orthorhombic Ti₃NiIr₂GaAl₂ [#38] was studied in r²SCAN, where its bulk modulus equals 186 GPa. monoclinic magnesium pyrovanadate [#12] was studied in GGA-PBEsol, where its bulk modulus equals 114 GPa. rhombohedral SrCa₂Pd₂Pt₇ [#166] was studied in r²SCAN, where its bulk modulus equals 153 GPa. Within GGA-PBEsol, cubic V₄SiTe₈ [#216] is found to have a bulk modulus of 62 GPa.